DFT results

PBEsol+DMFT gives ordered Hf$_{0.5}$Ti$_{0.5}$As$_{0.5}$P$_{0.5}$ [P6$_{3}$mc] a computed energy gap of 0.00 eV.
r2SCAN predicts that Al$_{2}$AuMg$_{3}$Y$_{3}$ [P$\bar{6}$2m] has a modulus of rigidity (G) of 41.4 GPa, a Young modulus of 103 GPa, a Poisson ratio of 0.24, a crystal density of 4.68 g/cm3, a bulk modulus B of 65.5 GPa and a universal anisotropy of 0.79.